Simulation summary

With r²SCAN+rVV10 with HSE06 band edges, we obtain for a Cl substitutional on S in galena (PbS) (in the growth that favours it most) (remark: further charges may be stable) a defect formation energy with E<sub>F</sub> halfway between the VBM and CBM of 0.04 eV.

Calculations on V2PdPt (P4/mmm) with r2SCAN yield a shortest Pd–Pt distance of 2.71 Å and a minimum V–V interatomic distance of 2.71 Å.

Calculations on a Sc substitutional on Ti in non-crystalline titanium-oxygen (33.3 at.% Ti and 66.7 at.% O) with HSE06 (remark: this method missed its lab check; a learned potential made the glass; only 3 of 6 sites gave a value) yield a σ[ε<sub>vert</sub>(0→-1) − E<sub>VBM</sub>] over sites of 0.45 eV.

Calculations on Ba<sub>6</sub>Hf<sub>5</sub>S<sub>16</sub> (I4/mmm) with r²SCAN with spin–orbit coupling (remark: The undoped crystal's own electrons and holes change the coefficient by 10 μV/K or more up to 10¹⁹ per cm³ at 900 K, and the second set's often at heavier doping and lower temperature too. Those values, of which some even have their sign reversed, hang on the gap, and on giving electrons and holes the same relaxation time. r2SCAN usually makes a gap too narrow. HSE06 gives these bands a gap of 1.32 eV) yield a ratio of a-axis electrical conductivity to relaxation time at 600 K without doping of 0.0037 ×10¹⁸ per Ω m s and a ratio of a-axis electrical conductivity to relaxation time at 900 K without doping of 0.097 ×10¹⁸ per Ω m s.